WTiC in No. 156 / DFT-PBE / conventional cell volume (Z = 1): 37.92 Å³